{"formula": "MoRuTaV", "sg": "F-43m", "xc": "DFT-PBEsol", "bulk resistivity at room temperature [micro-ohm cm]": 18.3}
{"formula": "In2YZn", "sg": "C2/m", "xc": "DFT (LDA)", "average DOS within approximately ±0.4 eV of the Fermi level [states/eV per atom]": 0.373}
{"formula": "CeKS4V", "sg": "P21/m", "xc": "r2SCAN+rVV10", "partial DOS of Ce 5d states at E_F per eV and Ce atom": 0.10, "partial DOS of Ce 4f states at E_F per eV and Ce atom": 0.20, "partial DOS of V 3d states at E_F per eV and V atom": 1.30, "partial DOS of S 3p states at E_F per eV and S atom": 0.13}
{"formula": "Ga2O3", "sg": "Pbcn", "case": "+1% [001] uniaxial strain", "expt.": "unstrained Ga2O3 (β, C2/m): smallest direct gap = 4.9 eV (ARPES)", "xc": "GW (G₀W₀@r2SCAN)", "theoretical lowest direct band-gap energy E_dir [eV]": 4.741}
{"formula": "NiTe", "sg": "R-3m", "xc": "r2SCAN+rVV10", "remark": "with most of the surface rearranged", "elongation of the equilibrium crystal shape": 1, "flatness of the equilibrium crystal shape": 1.78, "area fraction of the dominant facet family in the Wulff shape [%]": 44, "area-averaged γ of the equilibrium crystal shape (ECS) [J/m^2]": 0.45, "energy of formation for a particle 5 nanometres in size [eV per atom]": -0.100, "Wadell sphericity of the Wulff polyhedron": 0.86}
{"formula": "Pd2Zn", "sg": "Pnma", "xc": "DFT-r2SCAN", "root-mean-square displacement of Pd along one axis at 0 K [Å]": 0.037, "root-mean-square displacement of Zn along one axis at 0 K [Å]": 0.043}
{"formula": "CuTeAsSe", "sg": "R3m", "xc": "PET-MAD-S 1.6 (machine-learned potential)", "lowest optical phonon frequency at Γ (imaginary shown as negative) [cm^-1]": 48.95}
{"formula": "Bi2S2Se", "sg": "R3m", "xc": "MACE-MPA-0+D3(BJ) (machine-learned potential)", "remark": "without LO-TO splitting", "highest-frequency Γ mode without LO–TO splitting [cm^-1]": 265}
{"formula": "ordered Mg0.25Cd0.25Zn0.5Se", "sg": "I-42m", "xc": "r2SCAN+rVV10", "volume per atom [A^3/atom]": 24.7}
{"formula": "CoGeSc2Sn", "sg": "C2/m", "xc": "DFT (LDA)", "remark": "doubtful: it includes the strain energy of another functional's geometry", "ΔH_f [eV per atom]": -0.71}
{"formula": "BaCuPdSn2", "sg": "P4/nmm", "xc": "DFT-r2SCAN", "theoretical E_g^SOC [eV]": 0.00}
{"formula": "ordered Ba0.5Sr0.5CdBiH", "sg": "P4mm", "case": "superlattice period 1 + 1", "xc": "PET-OMAD-S (machine-learned potential)", "bulk modulus K [GPa]": 35}
{"formula": "C10H6Cl2CuI4N2", "sg": "P-1", "xc": "HSE06+D3(BJ)", "remark": "doubtful: it includes the strain energy of another functional's geometry", "ΔH_f [eV per atom]": -0.05}
{"formula": "CCl12Sc7", "sg": "R3", "xc": "DFT-r2SCAN", "density of electronic states at ε_F [per eV per atom]": 0.28}
{"formula": "CuNiSbSe3", "sg": "P212121", "case": "121Sb nuclear gamma resonance (NGR) spectrum", "xc": "DFT-r2SCAN", "δ_IS (Sb, rel. to InSb) [mm/s]": -4.71, "Sb quadrupole interaction eQV_zz [mm/s]": 7.66, "V_zz(Sb) [×10²¹ V/m²]": -17.5, "η_Q(Sb)": 0.52}
{"formula": "DyMn2Si2", "sg": "I4/mmm", "xc": "DFT-r2SCAN", "optical dielectric constant (real part, 633 nm)": 3.1, "ε_2 at 633 nm": 17}